Computed values

Task: estimate the r2SCAN and r2SCAN+rVV10 result for orthorhombic CdRbBr3 [No. 62].
Answer: static εr 7.3

Q: What does r2SCAN and r2SCAN+rVV10 give for rhombohedral Bi6Ca8Sr [No. 148]?
A: The static εr is 14.6.

Q: What does DFT-r2SCAN give for orthorhombic Ga3SiCN3 [No. 31]?
A: The static εr is 10.0.

Q: What does r2SCAN and r2SCAN+rVV10 give for monoclinic Ba2TeSe5 [No. 8]?
A: The static εr is 19.1.